Simulation summary

DFT-r2SCAN predicts that α-Ta2C has a cell volume (Z = 1) of 41.46 Å³. EAM (force field) gives fcc Ti a cell volume (4 atoms) of 71.71 Å³. DFT-r2SCAN predicts that SnTa8 (I4/mmm) has a cell volume V (18 atoms) of 331.7 Å³. PET-OMAD-S+D3(BJ) (machine-learned potential) predicts that MoWSe4 (Pmma) has a volume of the unit cell of 224.9 Å³ and a number of formula units Z of 2. PET-OMat-S (machine-learned potential) predicts that CuNb2Hf2 (I4/mmm) has a unit cell volume of 184.4 Å³ and a number of formula units Z of 2. HSE06+D3 predicts that ZnHgGeS4 (I-4) has a cell volume (Z = 2) of 298.8 Å³ and a volume per atom of 21.34 Å³. HSE12s gives TiHfSb (P4/nmm) a unit cell volume (Z = 2) of 119.8 Å³. GFN1-xTB (tight binding) gives Al7N2P3As2 (Imm2) a volume of the conventional unit cell (28 atoms) of 517.2 Å³. PET-OMat-S (machine-learned potential) gives Pb2Ni9Ge (P-3m1) a unit cell volume of 155.8 Å³ and a number of formula units Z of 1. DFT-r2SCAN gives AlCd2CsTe4 (C222_1) a unit cell volume of 1167 Å³ and a number of atoms in the cell of 32. r²SCAN+D4 gives In4TeSe2S (Pm) a unit cell volume of 246.3 Å³, a number of formula units Z of 1 and a volume per atom of 30.79 Å³. BEEF-vdW gives Au3Ru (Cmmm) a unit cell volume (8 atoms) of 138.8 Å³. r²SCAN+rVV10 gives CsLiCdTe2 (P42/mmc) a unit cell volume of 333.3 Å³, a number of formula units Z of 2 and a volume per atom of 33.33 Å³. MACE-MPA-0 (machine-learned potential) gives Cu2LaSi2 (I4/mmm) a cell volume (10 atoms) of 172.7 Å³. WC gives La2GeSiO7 (Cm) a cell volume V (Z = 2) of 331.8 Å³. MACE-MPA-0 (machine-learned potential) predicts that Nb9Ti (P4/mmm) has a cell volume (Z = 1) of 181.6 Å³. r²SCAN+rVV10 predicts that Ni4B3 (Pnma) has a unit cell volume of 228.2 Å³, a number of formula units Z of 4 and a volume per atom of 8.150 Å³. r²SCANh gives ReNb7Ta7IrO40 (P1) a conventional cell volume (Z = 1) of 982.8 Å³. rev-vdW-DF2 gives grossite Al4CaO7 a unit cell volume (48 atoms) of 603.8 Å³. DFT-r2SCAN gives MnAu (P4/mmm) a unit cell volume of 32.90 Å³ and a number of formula units Z of 1. DFT-r2SCAN predicts that VK3O4 (I-42m) has a cell volume V of 321.6 Å³ and a number of atoms in the cell of 16. BEEF-vdW gives NaRbBr2 (R-3m) a cell volume (hexagonal axes) of 424.0 Å³ and a number of formula units Z of 3. PET-MAD-S 1.6 (machine-learned potential) predicts that zinc-blende ZnSe (F-43m) has a unit cell volume (8 atoms) of 181.9 Å³. vdW-DF3-opt2 gives La2Ge3Te5Se3S2 (Pmn2_1) a unit cell volume of 806.4 Å³ and a number of formula units Z of 2.